Computed values

At the DFT-r2SCAN level, IrZnF₆ (R3̄) shows a VB effective density of states at 300 K of 1.9e+21 cm⁻³, an energy separation to the next valence band of the same spin of 0.00 eV and an energy separation between the spin-up and spin-down valence-band maxima of 0.28 eV.